{"formula": "intermetallic HfNb5Mo4", "sg": "P4/mmm, no. 123", "xc": "r²SCAN", "shear modulus G [GPa]": 54.6, "Young's modulus E [GPa]": 150, "Poisson coefficient": 0.37, "density [g/cc]": 9.84, "modulus of hydrostatic compression [GPa]": 193, "universal anisotropy": 1.3}
{"formula": "yttrium nickel sulfide (Y6NiS5)", "sg": "C2/m, no. 12", "xc": "r²SCAN", "shear modulus G [GPa]": 53.5, "Young's modulus E [GPa]": 132, "Poisson coefficient": 0.23, "density [g/cc]": 4.85, "modulus of hydrostatic compression [GPa]": 82.6, "universal anisotropy": 0.43}
{"formula": "Ti2FeNiRh2Al2", "sg": "P-4m2, no. 115", "xc": "r²SCAN", "shear modulus G [GPa]": 60.9, "Young's modulus E [GPa]": 165, "Poisson coefficient": 0.35, "density [g/cc]": 7.35, "modulus of hydrostatic compression [GPa]": 184, "universal anisotropy": 6.2}
{"formula": "intermetallic TaVW6", "sg": "P4/mmm, no. 123", "xc": "r²SCAN", "shear modulus G [GPa]": 128, "Young's modulus E [GPa]": 334, "Poisson coefficient": 0.31, "density [g/cc]": 17.6, "modulus of hydrostatic compression [GPa]": 291, "universal anisotropy": 0.09}